DFT results

Calculations on ZrTiMn2Co2Ga2 (P-4m2) (1 + 1 superlattice) with MACE-MPA-0 (machine-learned potential) yield an atomic volume of 13.6 A^3/atom. With PET-OMat-S (machine-learned potential), we obtain for Cd2Hg2SeTe3 (P1) an atomic volume of 35.1 A^3/atom. With DFT-PBEsol, we obtain for Ba2Cu4Sn3Bi (P-4m2) (-2% biaxial strain parallel to (100)) an atomic volume of 22.8 A^3/atom. With r²SCAN+SOC, we obtain for Ta2Ag2C (R-3m) an atomic volume of 15.4 A^3/atom.